First-principles data

We ran r²SCAN+rVV10 on ML MoSSe (S side down) supported on iridium oxide (110) and found that its work of adhesion W_adh for rigid separation is 0.449 J m⁻², its vertical distance between the monolayer and the surface is 2.29 Å, its WF of the contact is 6.06 eV and its vacuum level shift on adding the 2D layer is -1.20 eV.
We ran r²SCAN+rVV10 on ML bismuth oxyiodide supported on titanium diselenide and found that its work of adhesion W_adh for rigid separation is 0.227 J m⁻², its vertical distance between the monolayer and the surface is 3.568 Å, its WF of the contact is 5.521 eV and its vacuum level shift on adding the 2D layer is -0.126 eV.
When ML palladium diselenide supported on cobalt(10-10) is calculated with r²SCAN+rVV10 (remark: the sheet didn't stay whole), the work of adhesion W_adh for rigid separation is 3.76 J m⁻², the vertical distance between the monolayer and the surface is 1.58 Å, the WF of the contact is 4.80 eV and the vacuum level shift on adding the 2D layer is 0.436 eV.
When ML zirconium diselenide supported on thallium(10-10) is calculated with r²SCAN+rVV10, the work of adhesion W_adh for rigid separation is 0.529 J m⁻², the vertical distance between the monolayer and the surface is 2.79 Å, the WF of the contact is 3.69 eV and the vacuum level shift on adding the 2D layer is 1.38 eV.